| Crystal | Symmetry | Theory | Result |
|---|---|---|---|
| GaAlB2O6 | R-3 | HSE06 | volume of the unit cell (hexagonal axes, 30 atoms) 246.9 Å³ |
| InAl4BAs6 | P3m1 | PET-MAD-S 1.6 (machine-learned potential) | volume of the unit cell 267.3 Å³; number of atoms in the cell 12; volume per atom 22.27 Å³ |
| RuCu4 | R-3m | HISS | volume of the unit cell (hexagonal axes, Z = 3) 184.5 Å³ |
| alpha-Cs2CdI4 | P21/m | r2SCAN+rVV10 | volume of the unit cell 663.5 Å³; number of formula units Z 2; volume per atom 47.39 Å³ |